Computed values

* BGGSe (P1): r²SCAN+rVV10 and r²SCAN (remark: signs depend on the cell's orientation) piezoelectric charge coefficient d11 -3.5 pC/N, piezoelectric charge coefficient d12 1.8 pC/N, piezoelectric charge coefficient d13 2.8 pC/N, piezoelectric charge coefficient d14 -2.0 pC/N, piezoelectric charge coefficient d15 -35.0 pC/N, piezoelectric charge coefficient d16 5.8 pC/N
* La₂B₃Cl (P6̄m2): DFT (r2SCAN) C_abs/V of a small sphere in water (400–700 nm) 17 μm²/μm³, C_abs/V of a small sphere in water (700–1350 nm) 7.5 μm²/μm³